Calculated properties

According to HSE06 + spin-orbit coupling, CB electrons in Ga₃AsTeSe₂ [Cm] has a Seebeck coefficient S at T = 600 K and doping concentration 1e+18 cm⁻³ of -329 μV/K, a Seebeck coefficient S at T = 600 K and doping concentration 1e+19 cm⁻³ of -153 μV/K and a Seebeck coefficient S at T = 600 K and doping concentration 1e+20 cm⁻³ of -77 μV/K.
According to r²SCAN, Zn₂PtO₄ [P4₃22] (600 K) has a phonon thermal conductivity along the a axis of 8.5 W/mK, a b-direction phonon thermal conductivity k_ph of 8.5 W/mK and a lattice thermal conductivity along the c axis of 9.7 W/mK.
According to r2SCAN+rVV10, C28H32O4S2 [P-1] has an effective mass of electrons of 5.70 m_0.
According to r2SCAN+rVV10, C₁₇H₁₄ClNO₂ [P1̄] has an electron effective mass at 6° from the a axis of 1.7 m_0 and a m_e* along b of 7.4 m_0.
According to r²SCAN, Y₂Ni₄GeSi₃ [P4̄m2] has a formation energy per atom of -0.82 eV atom⁻¹.
According to G0W0 from r2SCAN (with r2SCAN's spin-orbit coupling added), Ag₂CdSiSe₄ [I4̄] has a computed E_g^dir (G0W0+SOC) of 1.86 eV and a lowest direct bandgap relative to the fundamental bandgap (one-shot GW with spin-orbit interaction) of 0.03 eV.
At the DD-RSH-CAM level, a selenium vacancy in Sr₂Ge₂Se₅ [P2₁/c] (site multiplicity 4, Wyckoff letter e, coordinates 0.1 0.09 0.94) (remark: further charges may be stable) shows a (2+/1+) charge transition level above the VBM of 0.60 eV, a (2+/1+) charge transition level below the CBM of 1.93 eV, a (1+/0) charge transition level above the VBM of 0.81 eV, a (1+/0) charge transition level below the CBM of 1.72 eV, a (0/2-) charge transition level above the VBM of 2.18 eV and a (0/2-) charge transition level below the CBM of 0.35 eV.
According to r²SCAN, Mg₂MoCo₅B₂ [P4/mbm] has a plasma energy of 2.06 eV, a √⟨v_F²⟩ of 2.26 ×10⁵ m/s, a resistivity–mean free path product (ρλ) of 28.6 ×10⁻¹⁶ Ω m², a lowest Drude plasma frequency of 1.30 eV, a largest intraband plasma frequency of 3.05 eV and a ρ_0λ along the best axis of 13.8 ×10⁻¹⁶ Ω m².